According to DFT-HSE06, LuYSrF8 (space group C2) has a unit cell volume of 290.5 Å³, a number of formula units Z of 2 and a volume per atom of 13.20 Å³.

At the DFT-PBEsol level, In2Sc2Se (space group R-3m) shows a unit cell volume (hexagonal axes) of 347.1 Å³ and a number of formula units Z of 3.

According to DFT-r2SCAN, Ni7Ge (space group P-6m2) (remark: doubtful) has a unit cell volume of 86.53 Å³ and a number of formula units Z of 1.

According to DFT-PBEsol, Sn8AuCu (space group C222) has a unit cell volume of 480.0 Å³ and a number of formula units Z of 2.

According to DFT-r2SCAN, CuLuSrS3 (space group Cmcm) has a unit cell volume (Z = 4) of 505.2 Å³ and a volume per atom of 21.05 Å³.

According to DFT-r2SCAN, ZnNbTi (space group Imm2) has a unit cell volume (6 atoms) of 98.22 Å³.

According to DFT-PBEsol, Al2NiMn (space group P4/mmm) has a unit cell volume (Z = 1) of 47.41 Å³.

At the r2SCAN+rVV10 level, disodium selenide (Na2Se) (space group P4/nmm) shows a unit cell volume of 143.9 Å³ and a number of atoms in the cell of 6.

At the DFT-PBEsol level, Hg2Ge2SeO (space group P2_1/m) shows a unit cell volume (Z = 2) of 278.7 Å³.

At the SCAN level, Ru3WTa4 (space group I4/mmm) shows a unit cell volume of 251.6 Å³, a number of formula units Z of 2 and a volume per atom of 15.72 Å³.

According to DFT-r2SCAN, Na2CoCrO4 (space group Imma) has a unit cell volume (Z = 4) of 305.0 Å³.

According to PET-OMAD-S (machine-learned potential), cubic barium metatitanate (space group Pm-3m) has a unit cell volume (Z = 1) of 62.78 Å³.